Au2MgZnAs2 in P-4m2 | rev-vdW-DF2 | density of states within about 0.2 eV of the Fermi level 0.238 states/eV per atom
AlGa in R-3m | DFT-HSE06 | density of states within about 0.2 eV of the Fermi level 0.335 states/eV per atom | mean Fermi velocity 16.17 10⁵ m/s